First-principles data

We ran DFT (r2SCAN) on YB<sub>6</sub> [Pm-3m] and found that its cell volume is 68.39 Å³ and its number of atoms in the cell is 7.